Calculated properties

formula & symmetry & case & method & remark & result \\
\hline
K2CaBr4 & Pbam & (001) surface & r²SCAN & - & surface energy 0.25 J/m2 \\
ScPSe3S & P-1 & S vacancy & DD-RSH-CAM & further charges may be stable & transition level above valence band (+2/0) 0.51 eV; transition level below conduction band (+2/0) 1.83 eV \\
C6H7Br2N & P21/c & - & HSE06 & - & calculated band gap 3.67 eV \\
Sc2TeS & R-3m & - & HSE06 & - & volume 21.0 Å³/atom \\